| formula | symmetry | expt. | method | E_f [eV/atom] |
|---|---|---|---|---|
| GaBa2Si | P21/m | - | r²SCAN | -0.50 |
| Ag2HfI6 | Fdd2 | - | r2SCAN+rVV10 | -0.66 |
| Cs3InSb2 | Pnma | - | r2SCAN+rVV10 | -0.61 |
| WSc6O12 | R-3 | formation enthalpy = -6577.2 kJ/mol | r²SCAN | -3.56 |
| AlCu2Sc | Fm-3m | - | PBEsol | -0.43 |
| AgAuF6 | P312 | - | r2SCAN+SOC | -1.23 |
| Fe6Ni3TeO15 | R3c | - | r2SCAN+U | -1.52 |
| CsEr2Cu3Se5 | Cmcm | - | r²SCAN | -1.31 |